First-principles data

Within GGA-PBEsol, ZnInAsS (#160) is found to have a unit cell volume (hexagonal axes, 12 atoms) of 286.6 Å³.
Within GGA-PBEsol, RbAuSe (#63) (remark: doubtful: it relaxed to a cell whose proportions differ from the given one's by over 8%) is found to have a unit cell volume of 370.5 Å³ and a number of atoms in the cell of 12.
ZnHgTi2O6 (R3) was studied in GGA-PBEsol, where its unit cell volume (hexagonal axes) equals 333.1 Å³ and its number of atoms in the cell equals 30.
Within MACE-MPA-0 (machine-learned potential), Hf3TaPt8 (Immm) is found to have a unit cell volume of 413.5 Å³, a number of formula units Z of 2 and a volume per atom of 17.23 Å³.
Within r2SCAN+SOC, Hf4C2GeZn (#187) is found to have a unit cell volume of 128.2 Å³ and a number of atoms in the cell of 8.
Within r2SCAN meta-GGA, MnIrSi (#62) is found to have a unit cell volume (12 atoms) of 170.6 Å³ and a volume per atom of 14.22 Å³.
NbSbO4 (#8) was studied in r2SCAN meta-GGA, where its unit cell volume equals 184.4 Å³, its number of formula units Z equals 2 and its volume per atom equals 15.37 Å³.
Within r2SCAN+U, Cs2CoF6 (#225) is found to have a unit cell volume (Z = 4) of 706.3 Å³.